When Cd3SeTe2 (space group Imm2) is calculated with PBEsol, the volume of the unit cell is 385.4 Å³ and the number of formula units Z is 2.
When Pd2Au2Zn (space group Fmmm, orthorhombic) is calculated with r2SCAN, the cell volume V is 310.9 Å³ and the number of atoms in the cell is 20.
We ran PBE on TaWC2 (space group R-3m, rhombohedral) and found that its unit cell volume (hexagonal axes, 12 atoms) is 128.7 Å³.
When BaAl2SiSn (space group P3m1, trigonal) is calculated with PET-OMAD-S (machine-learned potential), the volume of the unit cell is 131.8 Å³, the number of formula units Z is 1 and the volume per atom is 26.36 Å³.
When Cs3MgMn2Cl9 (space group R3m, rhombohedral) is calculated with r2SCAN+U+rVV10, the conventional cell volume (hexagonal axes) is 1223 Å³ and the number of atoms in the cell is 45.
We ran r2SCAN+U on columbite NiNb2O6 and found that its cell volume (Z = 4) is 403.2 Å³.
When TiRuIrPt (space group Pmmm) is calculated with PBEsol, the unit cell volume (Z = 1) is 56.54 Å³ and the volume per atom is 14.14 Å³.
We ran BEEF-vdW on Au2In2Sb (space group P-3m1) and found that its unit-cell volume (5 atoms) is 130.3 Å³.